Calculated properties

formula; symmetry; system; theory; remark; result
AgBi3O2(PO4)2; P1, No. 1; V_Bi, site 1a at 0.18 0.59 0.07; r²SCAN with HSE06 band edges; -; "0–0 transition energy for electron capture starting from charge state -2 2.13 eV; dFC (electron capture, initial charge state -2) 0.93 eV; average phonon energy for electron capture in charge state -2 58 meV; classical electron capture barrier for charge state -2 0.39 eV; free-to-bound emission peak (radiative electron capture, initial q = -2) 1.20 eV; full width at half maximum of the emission band at room temperature for electron capture at charge -2 0.61 eV"
MgAl2TiO6; R3, No. 146; Li_Mg; r²SCAN with HSE06 band edges; further charges may be stable; "0–0 transition energy for electron capture starting from charge state 0 3.99 eV; dFC (electron capture, initial charge state 0) 1.22 eV; average phonon energy for electron capture in charge state 0 73 meV; Huang–Rhys factor (lower bound) for electron capture in the 0 charge state 16.7; classical electron capture barrier for charge state 0 1.57 eV; free-to-bound emission peak (radiative electron capture, initial q = 0) 2.77 eV"
NaLi3SiO4; I41/a; interstitial O; r²SCAN with HSE06 band edges; -; 0–0 transition energy for electron capture starting from charge state 0 3.44 eV
Sr2Sn; Pnma; Sn vacancy; r²SCAN with HSE06 band edges; further charges may be stable; "zero-phonon energy for hole capture at a centre of charge +1 0.31 eV; Franck-Condon shift dFC for capture of a hole by a center of charge +1 0.19 eV; mean energy of the phonons coupled to hole capture by a centre of charge +1 14 meV; lower limit on the Huang–Rhys factor for hole capture by a center of charge +1 13.1; classical hole capture barrier from the configuration coordinate diagram (initial charge +1) 0.02 eV"
Zr3N4; Pnma; interstitial N; r²SCAN with HSE06 band edges; further charges may be stable; "0–0 transition energy for electron capture starting from charge state 0 1.20 eV; dFC (electron capture, initial charge state 0) 0.52 eV; average phonon energy for electron capture in charge state 0 68 meV; Huang–Rhys factor (lower bound) for electron capture in the 0 charge state 7.6; classical electron capture barrier for charge state 0 0.22 eV; free-to-bound emission peak (radiative electron capture, initial q = 0) 0.68 eV"
AlTaO4; C2/m, No. 12; Mg_Al; r²SCAN with HSE06 band edges; -; "0–0 transition energy for electron capture starting from charge state 0 4.51 eV; average phonon energy for electron capture in charge state 0 68 meV; Huang–Rhys factor (lower bound) for electron capture in the 0 charge state 18.2; classical electron capture barrier for charge state 0 2.18 eV; free-to-bound emission peak (radiative electron capture, initial q = 0) 3.28 eV"
cubic antiperovskite Na3OCl; -; Ce_Na; r²SCAN with HSE06 band edges; further charges may be stable; "0–0 transition energy for electron capture starting from charge state +3 2.71 eV; dFC (electron capture, initial charge state +3) 1.59 eV; average phonon energy for electron capture in charge state +3 60 meV; Huang–Rhys factor (lower bound) for electron capture in the +3 charge state 26.4; classical electron capture barrier for charge state +3 0.20 eV; free-to-bound emission peak (radiative electron capture, initial q = +3) 1.12 eV"
BaTi2O5; Pnma; interstitial Ba; r²SCAN with HSE06 band edges; further charges may be stable; "zero-phonon energy for hole capture at a centre of charge +1 3.74 eV; Franck-Condon shift dFC for capture of a hole by a center of charge +1 0.81 eV; mean energy of the phonons coupled to hole capture by a centre of charge +1 79 meV; classical hole capture barrier from the configuration coordinate diagram (initial charge +1) 2.65 eV; photoluminescence peak energy for radiative recombination of a valence-band hole with the defect in charge state +1 2.93 eV; luminescence band width at room temperature for capture of a hole by the defect with charge +1 0.62 eV"
GeSi7; P-43m, No. 215; H_i; r²SCAN with HSE06 band edges; -; "zero-phonon energy for hole capture at a centre of charge -1 0.55 eV; Franck-Condon shift dFC for capture of a hole by a center of charge -1 0.41 eV"
PtSi3P2; P1, No. 1; V_Si, site 1a at 0.2 0.74 0.84; r²SCAN with HSE06 band edges; further charges may be stable; "0–0 transition energy for electron capture starting from charge state 0 0.57 eV; dFC (electron capture, initial charge state 0) 0.15 eV; average phonon energy for electron capture in charge state 0 34 meV; Huang–Rhys factor (lower bound) for electron capture in the 0 charge state 4.3; classical electron capture barrier for charge state 0 0.30 eV; free-to-bound emission peak (radiative electron capture, initial q = 0) 0.42 eV"
Ag2Al2TeS3; C2; Ag vacancy; r²SCAN with HSE06 band edges; further charges may be stable; "0–0 transition energy for electron capture starting from charge state 0 2.05 eV; dFC (electron capture, initial charge state 0) 0.25 eV; average phonon energy for electron capture in charge state 0 35 meV; Huang–Rhys factor (lower bound) for electron capture in the 0 charge state 7.2; classical electron capture barrier for charge state 0 3.18 eV; free-to-bound emission peak (radiative electron capture, initial q = 0) 1.80 eV"
In6WO12; R-3, No. 148; V_O, site 18f at 0.02 0.18 0.88; DD-RSH-CAM; further charges may be stable; "zero-phonon energy for hole capture at a centre of charge +1 3.96 eV; Franck-Condon shift dFC for capture of a hole by a center of charge +1 1.21 eV; mean energy of the phonons coupled to hole capture by a centre of charge +1 75 meV; lower limit on the Huang–Rhys factor for hole capture by a center of charge +1 16.1; classical hole capture barrier from the configuration coordinate diagram (initial charge +1) 1.58 eV; photoluminescence peak energy for radiative recombination of a valence-band hole with the defect in charge state +1 2.76 eV"